Calculated properties

Ru5Ni2Si4 (space group P3m1), in the unit cell of Ru5Ni2Ge4
functional: PBEsol+DMFT
largest lasting magnetic moment of any d shell in the paramagnetic regime: 0.531 μ_B
largest equal-time local magnetic moment of any d shell: 1.663 μ_B
quasiparticle mass renormalisation: 1.417

WCo3 (space group P4/mmm)
functional: PBEsol+DMFT
largest lasting magnetic moment of any d shell in the paramagnetic regime: 0.931 μ_B
largest equal-time local magnetic moment of any d shell: 1.646 μ_B
quasiparticle mass renormalisation: 2.431